Computed values

Formula  Space group  Method  Result
gallium monophosphide  P-6m2, No. 187  GGA-PBEsol  unit cell volume (2 atoms) 34.09 Å³
rock-salt ScN  Fm-3m  GGA-PBEsol  unit cell volume (8 atoms) 89.02 Å³
CuFrPuS3  Cmcm, No. 63  r²SCAN+rVV10  unit cell volume (Z = 4) 636.5 Å³
Cl4InK  I41/a, No. 88  PET-MAD-S 1.6 (machine-learned potential)  unit cell volume 725.0 Å³; number of formula units Z 4; volume per atom 30.21 Å³